DFT results

| Formula | Space group | Theory | Result |
|---|---|---|---|
| La3CoIn | R-3c, rhombohedral | DFT (r2SCAN) | interband ε2 (0.5 eV) 59; interband ε2 (0.75 eV) 58; interband ε2 (1 eV) 29; interband ε2 (1.25 eV) 23; interband ε2 (1.5 eV) 21; interband ε2 (2 eV) 17 |
| TaNiRhCu | I-4m2, tetragonal | DFT (r2SCAN) | interband ε2 (3 eV) 18; interband ε2 (5 eV) 11 |
| Sr2Pd4SnSb3 | P-4m2, tetragonal | DFT (r2SCAN) | interband ε2 (0.5 eV) 65; interband ε2 (0.75 eV) 34; interband ε2 (1 eV) 22; interband ε2 (1.25 eV) 19; interband ε2 (1.5 eV) 14; interband ε2 (2 eV) 7.7 |
| SrGa3Ge | I4mm, tetragonal | DFT (r2SCAN) | interband ε2 (0.5 eV) 48; interband ε2 (0.75 eV) 38; interband ε2 (1 eV) 29; interband ε2 (1.25 eV) 25; interband ε2 (1.5 eV) 24; interband ε2 (2 eV) 23 |
| CrPdAl2 | P4/mmm | DFT (r2SCAN) | interband ε2 (0.5 eV) 14; interband ε2 (0.75 eV) 15; interband ε2 (1 eV) 15; interband ε2 (1.25 eV) 15; interband ε2 (1.5 eV) 19; interband ε2 (2 eV) 17 |
| La2RhAuC | P4/mmm, tetragonal | DFT (r2SCAN) | interband ε2 (3 eV) 6.1; interband ε2 (5 eV) 7.6 |
| Sr2RuZnN | P4/mmm, tetragonal | DFT (r2SCAN) | interband ε2 (3 eV) 4.7; interband ε2 (5 eV) 4.5 |
| CaScCo4 | F-43m, cubic | DFT (r2SCAN) | interband ε2 (0.5 eV) 27; interband ε2 (0.75 eV) 41; interband ε2 (1 eV) 63; interband ε2 (1.25 eV) 48; interband ε2 (1.5 eV) 28; interband ε2 (2 eV) 24 |
| MoPd2Au | R3m | DFT (r2SCAN) | interband ε2 (3 eV) 18; interband ε2 (5 eV) 8.2 |
| MnCoNiIn | F-43m, cubic | DFT (r2SCAN) | interband ε2 (0.5 eV) 12; interband ε2 (0.75 eV) 1.7; interband ε2 (1 eV) 3.2; interband ε2 (1.25 eV) 9.4; interband ε2 (1.5 eV) 15; interband ε2 (2 eV) 18 |
| Zn7Ga4Al | P-3m1, trigonal | DFT (r2SCAN) | interband ε2 (3 eV) 9.6; interband ε2 (5 eV) 1.4 |
| Sr2Pd2Pt | C2/c | DFT (r2SCAN) | interband ε2 (3 eV) 11; interband ε2 (5 eV) 6.5 |
| BaPt2CuZn4 | R-3m, rhombohedral | DFT (r2SCAN) | interband ε2 (3 eV) 5.8; interband ε2 (5 eV) 4.7 |
| Zr5MoZn4 | P4/mmm, tetragonal | DFT (r2SCAN) | interband ε2 (3 eV) 18; interband ε2 (5 eV) 7.5 |
| Ta7Nb | I4/mmm | DFT (r2SCAN) | interband ε2 (3 eV) 16; interband ε2 (5 eV) 16 |
| FeNi9Ge2 | P4/mmm | DFT (r2SCAN) | interband ε2 (0.5 eV) 53; interband ε2 (0.75 eV) 77; interband ε2 (1 eV) 77; interband ε2 (1.25 eV) 68; interband ε2 (1.5 eV) 47; interband ε2 (2 eV) 28 |
| C15 LaOs2 | - | DFT (r2SCAN) | interband ε2 (0.5 eV) 67; interband ε2 (0.75 eV) 57; interband ε2 (1 eV) 60; interband ε2 (1.25 eV) 62; interband ε2 (1.5 eV) 68; interband ε2 (2 eV) 26 |
| CaZnSi | P63/mmc | DFT (r2SCAN) | interband ε2 (3 eV) 7.8; interband ε2 (5 eV) 7.7 |
| Sr2Pd4GaGe3 | P-4m2, tetragonal | DFT (r2SCAN) | interband ε2 (0.5 eV) 83; interband ε2 (0.75 eV) 51; interband ε2 (1 eV) 32; interband ε2 (1.25 eV) 24; interband ε2 (1.5 eV) 17; interband ε2 (2 eV) 9.7 |
| Cu6TiNbTe8 | P-4m2, tetragonal | r2SCAN+rVV10 | interband ε2 (3 eV) 9.5; interband ε2 (5 eV) 9.4 |
| RbNa6Hg4 | P-6m2 | DFT (r2SCAN) | interband ε2 (0.5 eV) 76; interband ε2 (0.75 eV) 54; interband ε2 (1 eV) 39; interband ε2 (1.25 eV) 23; interband ε2 (1.5 eV) 16; interband ε2 (2 eV) 6.0 |
| LaPt4ZnAl2 | R-3m | DFT (r2SCAN) | interband ε2 (3 eV) 9.3; interband ε2 (5 eV) 6.9 |
| Sc6AlBi2 | P-62m | DFT (r2SCAN) | interband ε2 (3 eV) 12; interband ε2 (5 eV) 8.1 |
| MnB2 (manganese diboride) | Pmmn, orthorhombic | DFT (r2SCAN) | interband ε2 (3 eV) 18; interband ε2 (5 eV) 14 |